Q: What does r²SCAN give for MoIr<sub>2</sub> (#62)?
A: The density of states at the Fermi energy including spin-orbit interaction is 0.37 per eV per atom.

Task: estimate the r2SCAN+rVV10 result for TaNiTe2 (Pmna).
Answer: calculated SOC-corrected band gap 0.00 eV

Q: What does r2SCAN with HSE06 band edges give for an O self-interstitial (O<sub>i</sub>) in columbite-type magnesium metavanadate (#60) (remark: further charges may be stable)?
A: The unpaired electron count at charge +2 is 0.00, the unpaired electron count at charge +1 is 1 and the unpaired electron count at charge 0 is 0.00.

Q: What does HSE06 + SOC give for Sn3TeS8 (R-3m)?
A: The Seebeck coefficient S of the undoped material at 600 K is -257 μV/K and the Seebeck coefficient S of the undoped material at 900 K is -186 μV/K.

Q: What does r²SCAN give for YRhIn<sub>2</sub> (#63)?
A: The energy width ΔE of the hyperbolic window is 0.00 eV and the mean imaginary dielectric constant ε₂ due to interband transitions at wavelengths of 800 to 2500 nm is 29.

Task: estimate the r2SCAN + SOC result for CoNi<sub>2</sub>Cu (#166).
Answer: magnetization due to electron spin 0.86 T

Task: estimate the r²SCAN result for K<sub>2</sub>NHS<sub>2</sub>O<sub>7</sub> (#14).
Answer: magnitude of C<sub>Q</sub>(H) 0.209 MHz and highest-frequency H NQR line 0.167 MHz

Q: What does r²SCAN give for Ti<sub>3</sub>Pd<sub>2</sub>Zn (#99)?
A: The optical dielectric constant (real part, 633 nm) is 1.6 and the Im(ε) at 633 nm is 25.

Q: What does r²SCAN give for Ca<sub>4</sub>InGe (#15)?
A: The EFG tensor eigenvalue V<sub>zz</sub> for In is -9.47 ×10²¹ V/m², the η of the EFG at In is 0.99, the magnitude of C<sub>Q</sub>(In) is 177 MHz, the highest-frequency In NQR line is 27.0 MHz, the EFG tensor eigenvalue V<sub>zz</sub> for Ge is 16.6 ×10²¹ V/m² and the η of the EFG at Ge is 0.13.

Task: estimate the HSE06 with r2SCAN's spin-orbit shift result for ZrSe2 on BiClTe.
Answer: calculated energy gap of BiClTe 1.54 eV and calculated energy gap of ZrSe<sub>2</sub> 1.08 eV

Q: What does r2SCAN+rVV10 give for MAX-phase Ti<sub>2</sub>AlN(0001)/rhombohedral CaCN<sub>2</sub>(01-12)?
A: The minimum interfacial distance is 2.10 Å and the dipole-induced potential shift at the interface is 2.68 eV.

Task: estimate the r2SCAN+rVV10 with HSE06 band edges result for Fe on the Mg site (FeMg) in Mg<sub>3</sub>Se<sub>2</sub>S (#9) (site 4a at 0.0 0.24 0.51).
Answer: unpaired electron count at charge +1 5, unpaired electron count at charge 0 4 and unpaired electron count at charge -1 3

Q: What does r2SCAN+rVV10 give for C2H8I3NSn (Pna21)?
A: The d<sub>NN</sub>(N–H) is 1.03 Å, the d<sub>NN</sub>(H–C) is 1.09 Å, the d<sub>NN</sub>(H–I) is 2.91 Å and the d<sub>NN</sub>(Sn–I) is 3.01 Å.

Q: What does r2SCAN with HSE06 band edges give for RuAl on InAlAs2(110) (remark: this method failed a lab check: a barrier's change between two contacts on one III–V crystal; this method failed a lab check: a barrier's change between two nitrides or other such compounds on Si or Ge)?
A: The barrier height Φ<sub>Bn</sub> is 0.41 eV and the barrier height Φ<sub>Bp</sub> is 0.95 eV.

Q: What does r2SCAN+rVV10 with HSE06 band edges give for Te vacancy in MoTe2 (P-6m2) (site 2h at 1/3 2/3 0.06)?
A: The unpaired electron count at charge 0 is 0.00, the unpaired electron count at charge -1 is 1 and the unpaired electron count at charge -2 is 0.00.

Task: estimate the r²SCAN result for TiFe<sub>6</sub>Sn<sub>6</sub> (#191).
Answer: imaginary part of the interband dielectric function at 0.5 eV 66, imaginary part of the interband dielectric function at 0.75 eV 53, imaginary part of the interband dielectric function at 1 eV 38, imaginary part of the interband dielectric function at 1.25 eV 33, imaginary part of the interband dielectric function at 1.5 eV 29 and imaginary part of the interband dielectric function at 2 eV 29

Task: estimate the r2SCAN+rVV10 with HSE06 band edges result for Li on the Cd site (LiCd) in Cd<sub>3</sub>ZnSe<sub>4</sub> (#215) (remark: further charges may be stable).
Answer: unpaired electron count at charge 0 1 and unpaired electron count at charge -1 0.00

Q: What does HSE06 + SOC give for CB electrons in Tl<sub>3</sub>SbS<sub>3</sub> (#160)?
A: The S at carrier concentration 1e+18 cm⁻³ and T = 300 K is -470 μV/K, the S at carrier concentration 1e+19 cm⁻³ and T = 300 K is -276 μV/K, the S at carrier concentration 1e+20 cm⁻³ and T = 300 K is -112 μV/K and the S at carrier concentration 1e+21 cm⁻³ and T = 300 K is -33 μV/K.

Task: estimate the r2SCAN+rVV10 with HSE06 band edges result for the orthorhombic BaTiO<sub>3</sub>(100)/half-Heusler NbFeSb(110) interface.
Answer: VBO (BaTiO<sub>3</sub> relative to NbFeSb) -2.77 eV and CBO (BaTiO<sub>3</sub> relative to NbFeSb) -0.51 eV

Task: estimate the HSEsol result for a neutral missing Ag atom (VAg) (next to 6 Ag, 2 Au and 4 Pt) in PtAuAg<sub>2</sub> (#25) (32-atom cell).
Answer: electronic DOS in a window of about ±0.4 eV centered on the Fermi energy 0.276 states/eV per atom

Task: estimate the r²SCAN result for calcium nitride fluoride (#160).
Answer: in-plane electron effective mass m*<sub>ab</sub> 0.42 mₑ and electron effective mass along c 0.54 mₑ

Q: What does r²SCAN give for Ba<sub>3</sub>GaO<sub>4</sub>F (#140)?
A: The one-dimensional rms displacement of Ba atoms at 298 K is 0.100 Å, the one-dimensional rms displacement of Ga atoms at 298 K is 0.077 Å, the one-dimensional rms displacement of O atoms at 298 K is 0.120 Å and the one-dimensional rms displacement of F atoms at 298 K is 0.125 Å.

Task: estimate the r²SCAN result for Ba<sub>2</sub>Pt(OH)<sub>8</sub> (#61).
Answer: hole effective mass along the a axis 4.3 mₑ, hole effective mass along the b axis 6.4 mₑ and m*<sub>h</sub>,∥c 14 mₑ

Q: What does r²SCAN give for a neutral missing Hf atom (VHf) in Hf<sub>2</sub>Zn (#139) (Hf-rich) (remark: ends as Zn on Hf's site beside a vacancy of Zn)?
A: The unrelaxed defect formation energy is 3.11 eV.

Q: What does HSE06 give for CsGeBiI6 (P312)?
A: The mean atomic volume is 51.9 Å³ per atom.

Q: What does r²SCAN give for BaGaSb (#156)?
A: The E<sub>f</sub> is -0.83 eV per atom.

Task: estimate the r2SCAN+rVV10 result for KNb2Cl11 (P-1).
Answer: elastic stiffness C45 1.9 GPa, elastic stiffness C46 -0.1 GPa and elastic stiffness C56 -0.9 GPa

Q: What does HSE06 give for ZrV<sub>2</sub>O<sub>4</sub> (#91)?
A: The mean AM spin splitting at the HSE06 level is 0.024 eV.

Q: What does r²SCAN give for Sc<sub>4</sub>FeAu<sub>3</sub> (#123)?
A: The relative change in magnetic moment per unit volumetric strain, (dM/M)/(dV/V) is 1.65 and the modulus of hydrostatic compression is 101 GPa.

Task: estimate the r2SCAN+rVV10 result for KEuGeS<sub>4</sub> (#4).
Answer: Fermi-level density of states 0.34 per eV per atom

Q: What does r2SCAN+U give for F6NaPu2 (I4/mmm, #139)?
A: The Fermi-level density of states is 0.63 per eV per atom.

Q: What does HSE06 give for interstitial S diffusion in rhombohedral yttrium oxide fluoride (#166) (2- charge state) (remark: In r2SCAN a form with the displaced host atom further from the guest, or the host further rearranged, lies up to 0.2 eV below the lowest compact form)?
A: The barrier to migration along the (0 0 1) plane is 0.92 eV.